First-principles data

Within DFT-r2SCAN, Pd2RuY5 (Pbam) is found to have a ρλ along the worst axis of 50.3 ×10⁻¹⁶ Ω m².